crystal & space group & system & theory & remark & result \\
\hline
low quartz (silicon dioxide) & - & Mg_Si–K_i pair & HSE & the host may rearrange around K_i(-1) & complex binding energy (positive if bound) for n-type limit, EF = Ec 0.20 eV \\
monoclinic ZrO2 & P21/c & Ta on Zr's site next to a vacancy of O & PBE0 & - & complex binding energy (positive if bound) for Ta_Zr^• + V_O^•• -> (Ta_Zr–V_O)^••• -0.32 eV; complex binding energy (positive if bound) for Ta_Zr^• + V_O^• -> (Ta_Zr–V_O)^•• -0.07 eV; complex binding energy (positive if bound) for Ta_Zr^• + V_O^× -> (Ta_Zr–V_O)^• 0.34 eV; complex binding energy (positive if bound) for Ta_Zr^× + V_O^× -> (Ta_Zr–V_O)^× 0.55 eV; complex binding energy (positive if bound) for Ta_Zr^× + V_O′ -> (Ta_Zr–V_O)′ 0.65 eV \\
ferroelectric orthorhombic hafnia & - & F_O–Y_Hf pair & HSE & - & complex binding energy (positive if bound) for F_O^• + Y_Hf^× -> (F_O–Y_Hf)^• 0.27 eV; complex binding energy (positive if bound) for F_O^• + Y_Hf′ -> (F_O–Y_Hf)^× 0.43 eV; complex binding energy (positive if bound) for F_O′ + Y_Hf′ -> (F_O–Y_Hf)′′ 0.20 eV \\
HfZrO4 & Pc & Si on Hf's site next to interstitial O, an ordered alloy & PBE0 & some electrons of Si_Hf–O_i(-4) may be the host's own; Si_Hf–O_i(-4) may not be converged; some electrons of Si_Hf(-2) may be the host's own & complex binding energy (positive if bound) for Si_Hf′′ + O_i′′ -> (Si_Hf–O_i)′′′′ 0.30 eV \\
InGaZnO4 & P2/m & vacancy of Zn next to a vacancy of Zn, an ordered alloy & r²SCAN & v_Zn–v_Zn(0) can rearrange into a lower defect; v_Zn–v_Zn can rearrange into a lower defect; the host may rearrange around v_Zn(+1); a lower state of v_Zn(+1) may be missing & complex binding energy (positive if bound) for V_Zn′ + V_Zn^• -> (V_Zn–V_Zn)^× 1.50 eV \\
sapphire (aluminum oxide) & - & O_i–O_i pair & PBE0 & - & complex binding energy (positive if bound) for O_i^• + O_i^• -> (O_i–O_i)^•• 0.28 eV; complex binding energy (positive if bound) for O_i^× + O_i^• -> (O_i–O_i)^• 0.55 eV; complex binding energy (positive if bound) for O_i^× + O_i^× -> (O_i–O_i)^× 0.40 eV; complex binding energy (positive if bound) for O_i′′ + O_i^× -> (O_i–O_i)′′ 0.80 eV \\
beta-Ga2O3 & C2/m & In on Ga's site next to S on O's site & HSE & - & complex binding energy (positive if bound) for EF = Ev + Eg/2 -0.10 eV; complex binding energy (positive if bound) for n-type limit, EF = Ec -0.10 eV; complex binding energy (positive if bound) for neutral defects -0.10 eV \\
rhombohedral LAO & - & N_O–Si_Al pair & HSE & - & complex binding energy (positive if bound) for neutral defects 3.89 eV \\